Computed values

Compound & Symmetry & Functional & Result \\
\hline
Co$_6$HfZn$_5$ & Cmmm & DFT (r2SCAN) & mean atoms-in-molecules (AIM) charge on Hf 1.42 e; mean atoms-in-molecules (AIM) charge on Co -0.28 e; mean atoms-in-molecules (AIM) charge on Zn 0.05 e \\
CuRb$_2$Se$_4$Ta & Fddd & r2SCAN+rVV10 & mean atoms-in-molecules (AIM) charge on Rb 0.82 e; mean atoms-in-molecules (AIM) charge on Cu 0.34 e; mean atoms-in-molecules (AIM) charge on Ta 1.75 e; mean atoms-in-molecules (AIM) charge on Se -0.94 e \\
Fr$_2$LiCmI$_6$ & Fm$\bar{3}$m & r2SCAN+rVV10 & mean atoms-in-molecules (AIM) charge on Fr 0.85 e; mean atoms-in-molecules (AIM) charge on Li 0.91 e; average QTAIM charge on Cm 1.78 e; mean atoms-in-molecules (AIM) charge on I -0.73 e \\
La2CeSi2 & P4/mbm & DFT (r2SCAN) & mean atoms-in-molecules (AIM) charge on La 1.16 e; mean atoms-in-molecules (AIM) charge on Ce 0.74 e; mean atoms-in-molecules (AIM) charge on Si -1.53 e \\